[r2SCAN+rVV10] C11H17NO9Zn (P1, No. 1): cell volume V = 712.9 Å³, number of atoms in the cell = 78, volume per atom = 9.140 Å³
[rigid-ion Morse (force field)] cubic perovskite TiBaO3: volume of the conventional unit cell (5 atoms) = 64.12 Å³
[MACE-MPA-0 (machine-learned potential)] Nb5Ta2C7 (C2/m, No. 12): volume of the conventional unit cell (Z = 2) = 318.1 Å³
[r2SCAN+rVV10] SnMg4O5 (C2/m, No. 12): volume of the conventional unit cell = 448.8 Å³, number of formula units Z = 4
[HSE06+D3] SnIn2S (I-42d, No. 122): conventional cell volume = 474.1 Å³, number of formula units Z = 4, volume per atom = 29.63 Å³
[r²SCAN] Sr3BPO3 (P63/mmc, No. 194): unit cell volume (Z = 2) = 305.5 Å³
[r²SCAN] BaHfAg4 (Pmma): volume of the conventional unit cell (72 atoms) = 1770 Å³
[vdW-DF-cx] double perovskite AgTlCs2Br6: cell volume = 1352 Å³, number of atoms in the cell = 40
[r²SCAN] Sn2Ni2Pd4Ge (Pm, No. 6): volume of the unit cell (9 atoms) = 140.6 Å³, volume per atom = 15.62 Å³
[optB88-vdW] anatase (TiO2): unit cell volume (Z = 4) = 138.9 Å³
[PET-MAD-S 1.6 (machine-learned potential)] ZnOsYLu (F-43m, No. 216): volume of the conventional unit cell (Z = 4) = 318.7 Å³, volume per atom = 19.92 Å³
[GGA-PBE] Al2AsSb (P-4m2, No. 115): volume of the unit cell = 107.1 Å³, number of atoms in the cell = 4
[r2SCAN+D3(BJ)] Te4As3PI4 (P3m1, No. 156): volume of the unit cell = 376.8 Å³, number of formula units Z = 1
[PBE+rVV10L] B2 RuTi: volume of the conventional unit cell = 28.95 Å³, number of formula units Z = 1, volume per atom = 14.48 Å³
[HSE] AuBa2I5 (C2/m, No. 12): volume of the conventional unit cell (Z = 2) = 809.0 Å³, volume per atom = 50.56 Å³
[r²SCAN] PbCl2-type BaI2: volume of the unit cell = 518.5 Å³, number of formula units Z = 4
[MACE-MPA-0+D3(BJ) (machine-learned potential)] Ba3SSe2 (P-3m1, No. 164): cell volume = 209.4 Å³, number of atoms in the cell = 6, volume per atom = 34.91 Å³
[PBE+U] LiCo2C2O7 (Cc): unit-cell volume (48 atoms) = 621.1 Å³
[r2SCAN+SOC] Ag2Rb5KBr4 (C2/m, No. 12): unit cell volume (24 atoms) = 1018 Å³
[GGA-PBE] LuYLa2O6 (Pm, No. 6): unit cell volume (Z = 1) = 149.9 Å³
[r²SCAN] Nb3W4Mo (P4/mmm): volume of the conventional unit cell = 132.4 Å³, number of atoms in the cell = 8, volume per atom = 16.54 Å³
[r2SCAN+rVV10] MgSi20As24 (C2/m, No. 12): unit-cell volume = 2026 Å³, number of formula units Z = 2
[GGA-PBE] NiMn5Sb5As4 (P4/n, No. 85): cell volume V = 541.2 Å³, number of atoms in the cell = 30
[PBEsol+D3] Cd2Mg3Se5 (I-4m2, No. 119): cell volume V (20 atoms) = 532.0 Å³